Computed values

CoPtCu10 (C2/m), at 3 GPa; EAM (force field); lowest optical phonon at the zone centre (negative if imaginary): 91.55 cm⁻¹